Computed values

Ba2AgCuSe2F2 (P-4m2)
functional: hybrid DFT (HSE06)
computed band gap: 2.4 eV

C14H18ClNO3 (P-1)
functional: hybrid DFT (HSE06)
computed band gap: 3.5 eV

AgCuS (Cmcm)
functional: DFT (r2SCAN)
rms displacement at 298 K (Ag, a): 0.200 Å
rms displacement at 298 K (Ag, b): 0.240 Å
rms displacement at 298 K (Ag, c): 0.130 Å
rms displacement at 298 K (Cu, a): 0.132 Å
rms displacement at 298 K (Cu, b): 0.154 Å
rms displacement at 298 K (Cu, c): 0.148 Å

Ca2Co3PdGe2P2 (C2)
functional: DFT (PBEsol)
volume: 15 Å³/atom

Ag4Sn3Te8 (R-3m)
functional: r2SCAN+rVV10
mean Bader charge (Ag): 0.18 e
mean Bader charge (Sn): 0.88 e
mean Bader charge (Te): -0.42 e

Sr5Cu (Cm)
functional: DFT (r2SCAN)
nearest neighbours (Sr–Cu): 3.10 Å
nearest neighbours (Sr–Sr): 3.95 Å

amorphous Al62.5Cu25Fe12.5
functional: DFT (r2SCAN)
remark: a learned potential made the glass; some cells are partly ordered
density: 4.72 g/cm³

Ru2CoAl2(101) surface (I4/mmm), 9.0-Å-thick slab
functional: DFT (PBEsol)
density of states within about 0.2 eV of the Fermi level: 1.075 states/eV per atom
spin polarisation near the Fermi level: -38.50 %
largest spin moment on one atom: 1.770 μB

Sr1.3Ca0.7CuO3 (Immm), random alloy
functional: DFT (r2SCAN)
mean nearest neighbour distances (Sr–O): 2.57 Å
mean nearest neighbour distances (Ca–O): 2.50 Å

T-YTaO4, magnesium at the yttrium position, at the defect's most favorable μ limit
functional: r2SCAN with HSE06 band edges
formation energy with Fermi level in mid gap: 0.64 eV

CoPt4Zn (P4/mmm)
functional: DFT (r2SCAN)
magnetisation: 0.38 T
spin polarisation at Fermi level: -39 %

ZrNi2Si2 (I4/mmm), niobium at the zirconium position, 1 out of 5
functional: hybrid DFT (HSE06)
density of states within about 0.4 eV of the Fermi level: 0.398 states/eV per atom

RbNa3Pa4S12 (Im-3)
functional: r2SCAN+rVV10
field gradient Vzz (Rb): 0.00 ×10²¹ V/m²
field gradient Vzz (Na): 1.43 ×10²¹ V/m²
field gradient's asymmetry (Na): 0.11
quadrupole coupling size (Na): 3.59 MHz
highest NQR line (Na): 1.80 MHz
field gradient Vzz (Pa): -1.33 ×10²¹ V/m²

BaGdO2(10-11) surface (R-3m), terminated by a half layer of Gd, with O beneath
functional: DFT (r2SCAN)
outer atoms move out from slab middle (Gd): -0.24 Å

Sc3In3HfSe8 (R-3m), T = 300 K
functional: r2SCAN+rVV10
median speed (heat carriers along the worst direction): 1.2 km/s
median lifetime (heat carriers along the worst direction): 8.2 ps

C9H6O2 (P-1)
functional: r2SCAN+rVV10
electron mass (at 8° from [1−11]): 2.7 m_e
electron mass (at 12° from a): 4.4 m_e
electron mass (at 22° from the normal to the ac plane): 12 m_e

Zn2(O2)(SeO4)2 (P21/c)
functional: DFT (r2SCAN)
energy above hull: 46 meV/atom
cohesive energy: 3.45 eV/atom
density: 3.66 g/cm³

Li3Mg4Ni (P4/mmm)
functional: DFT (r2SCAN)
formation energy: -0.1 eV/atom

Mg5Ag (P-62m)
functional: DFT (r2SCAN)
colour CIELAB (L*): 95
colour CIELAB (a*): 0.00
colour CIELAB (b*): -1
colour CIELAB (C*): 1

Ni6Ir2Si (C2/m)
functional: DFT (r2SCAN)
states at Fermi level with spin-orbit coupling: 0.92 per eV per atom
cohesive energy with spin-orbit coupling: 5.12 eV/atom

VPd12Cu3 (P4/mmm)
functional: DFT (r2SCAN)
states at the Fermi level per eV per atom of its element (V 3d): 1.30
states at the Fermi level per eV per atom of its element (Pd 4d): 1.06
states at the Fermi level per eV per atom of its element (Cu 3d): 0.16

NaAg4F7 (P1)
functional: DFT (r2SCAN)
largest spin moment within a sphere: 0.47 μB

RbGdFeO3 (P21/m)
functional: r2SCAN+U
energy above hull: 186 meV/atom
density: 5.38 g/cm³

HfTiFe2 (P4/mmm)
functional: DFT (r2SCAN)
states at the Fermi level per eV per atom of its element (Hf 5d): 0.13
states at the Fermi level per eV per atom of its element (Ti 3d): 0.15
states at the Fermi level per eV per atom of its element (Fe 3d): 0.14

InGaHfF6 (C2)
functional: DFT (r2SCAN)
distance to the next valence band: 1.10 eV

Sc3IrGa3Sn2 (P-62m)
functional: DFT (r2SCAN)
interband ε2 (0.5 eV): 14
interband ε2 (0.75 eV): 8.4
interband ε2 (1 eV): 12
interband ε2 (1.25 eV): 19
interband ε2 (1.5 eV): 19
interband ε2 (2 eV): 23

MgMnSe2 (R-3m)
functional: r2SCAN shifted to the HSE06 gap
computed onset above band gap: 0.50 eV
onset of direct absorption at 10 per μm: 3.28 eV
direct absorption at 589 nm: 0.00 per μm
efficiency of an ideal solar cell 0.5 μm thick by direct absorption: 5.6 %

Cu2ZnGeTe2S2 (C2)
functional: DFT (r2SCAN)
distance to the next valence band: 0.01 eV

LaNi2Sn2 (P21/m)
functional: DFT (r2SCAN)
permittivity at 633 nm (ε1): -0.24
permittivity at 633 nm (ε2): 12

Y2Mg3Ni2 (Cmmm)
functional: DFT (r2SCAN)
nearest neighbours (Ni–Ni): 2.45 Å
nearest neighbours (Y–Ni): 2.78 Å
nearest neighbours (Mg–Ni): 2.86 Å
nearest neighbours (Mg–Mg): 3.16 Å

La3Ir2 (P-3m1)
functional: DFT (r2SCAN)
unscreened plasma energy of free electrons: 3.83 eV
least unscreened plasma energy over polarisations: 3.61 eV
lowest plasmon: 11.64 eV
sunlight absorbed by an opaque piece: 49 %
daylight through a 10 nm film: 26 %
width of hyperbolic range: 0.00 eV

L12 TiCo3 (Pm-3m), +0.75% biaxial strain in the (001) plane
functional: AM05+SOC
magnetic moment: 0.7 μB/atom